Simulation summary

Within GGA-PBEsol, B₄PAsSb₂ (space group R3m, #160) (uniaxial [11-20] strain of +0.5%) is found to have a lowest optical phonon at the zone centre (negative if imaginary) of 78.64 cm⁻¹.
Within PET-MAD-S 1.6 (machine-learned potential), ScZnAsO (space group P4/nmm) is found to have a lowest optical phonon at the zone centre (negative if imaginary) of 25.68 cm⁻¹.
Within HSE12, Zr3Ga5 (space group Pmmm) is found to have a lowest optical phonon at the zone centre (negative if imaginary) of 93.99 cm⁻¹.
Within r²SCAN+D3(BJ), ReWS₃Se (space group P3m1, #156) is found to have a lowest optical phonon at the zone centre (negative if imaginary) of 24.17 cm⁻¹.
CaCo₂Ge₂ (space group I4/mmm, #139) was studied in MACE-MPA-0 (machine-learned potential), where its lowest optical phonon at the zone centre (negative if imaginary) equals 120.0 cm⁻¹.
Within HSE, defect chalcopyrite MnGa₂Se₄ (-2.4% (001) biaxial strain) is found to have a lowest optical phonon at the zone centre (negative if imaginary) of 73.72 cm⁻¹.
Within HSE, SrRh2As2 (space group I4/mmm) (+1.2% uniaxial strain along [001]) is found to have a lowest optical phonon at the zone centre (negative if imaginary) of 94.49 cm⁻¹.
Within GGA-PBEsol, K₃HCl₂ (space group P-3m1, #164) (uniaxial [11-20] strain of -0.75%) is found to have a lowest optical phonon at the zone centre (negative if imaginary) of 66.20 cm⁻¹, a mean electronic relative permittivity of 2.514 and a long-wavelength refractive index (mean over directions) of 1.586.
Within r²SCAN, Y2C electride (space group R-3m) (+4.5% shear strain between [11-20] and [1-100]) is found to have a lowest optical phonon at the zone centre (negative if imaginary) of 128.2 cm⁻¹.
Hf₂BTe (space group R-3m, #166) was studied in HSE, where its lowest optical phonon at the zone centre (negative if imaginary) equals 113.6 cm⁻¹.
Within GGA-PBEsol, SiGe₁₃ (space group I-4m2, #119) is found to have a lowest optical phonon at the zone centre (negative if imaginary) of 49.16 cm⁻¹, a mean lattice thermal conductivity at 300 K of 31.76 W/(m K), a lattice thermal conductivity across the c axis at 300 K of 36.43 W/(m K) and a mean lattice thermal conductivity at 300 K with a single isotope of each element of 34.90 W/(m K).
La3PdAl3Si2 (space group P-62m) was studied in GGA-PBEsol, where its lowest optical phonon at the zone centre (negative if imaginary) equals 80.68 cm⁻¹, its resistivity from phonons at 300 K (in the basal plane) equals 88.17 μΩ cm, its resistivity from phonons at 300 K (along c) equals 104.8 μΩ cm, its electron-phonon coupling constant λ equals 0.639 and its electrons' mean free path at 300 K equals 3.412 nm.
Within HSE, SiGe₃O₈ (space group P-4, #81) ((001) in-plane biaxial strain of +2.4%, no out-of-plane cell relaxation) is found to have a lowest optical phonon at the zone centre (negative if imaginary) of 37.57 cm⁻¹.
Within HSE, GeSi₇ (space group Cm, #8) (-2.4% (001) biaxial strain) is found to have a lowest optical phonon at the zone centre (negative if imaginary) of 91.91 cm⁻¹.
In₂Ga₃P₄Sb (space group R3m, #160) (-0.8% (0001) biaxial strain) was studied in PET-MAD-S 1.6 (machine-learned potential), where its lowest optical phonon at the zone centre (negative if imaginary) equals 38.90 cm⁻¹.
CoPt₃Al₄ (space group R3, #146) (6 GPa) was studied in r²SCAN, where its lowest optical phonon at the zone centre (negative if imaginary) equals 104.0 cm⁻¹.
Within HSE, CoAuSn₄ (space group P4/mmm, #123) is found to have a lowest optical phonon at the zone centre (negative if imaginary) of 62.53 cm⁻¹.
YAlN₂ (space group P3m1, #156) was studied in PET-OMat-S (machine-learned potential), where its lowest optical phonon at the zone centre (negative if imaginary) equals 170.1 cm⁻¹.
Within GGA-PBEsol, GeSi3 (space group P-6m2) is found to have a lowest optical phonon at the zone centre (negative if imaginary) of 66.00 cm⁻¹.
Y3GaO6 (space group Cmc21) (at 8 GPa) was studied in r²SCAN, where its lowest optical phonon at the zone centre (negative if imaginary) equals 95.74 cm⁻¹.
CdAl₂S₄ (space group P-42m, #111) (constrained to the MgAl₂S₄ lattice) was studied in r²SCAN, where its lowest optical phonon at the zone centre (negative if imaginary) equals 84.76 cm⁻¹.
Within GGA-PBEsol, Rb₄SnP₂ (space group R-3m, #166) is found to have a lowest optical phonon at the zone centre (negative if imaginary) of -170.5 cm⁻¹.
Within r²SCAN, CdMg₂S₂Se (space group Cmc2₁, #36) is found to have a lowest optical phonon at the zone centre (negative if imaginary) of 53.02 cm⁻¹, a mean lattice thermal conductivity at 300 K of 7.064 W/(m K) and a mean lattice thermal conductivity at 300 K with a single isotope of each element of 7.249 W/(m K).
Within HISS, AgCo₂Al₃ (space group P4/mmm, #123) is found to have a lowest optical phonon at the zone centre (negative if imaginary) of 70.72 cm⁻¹.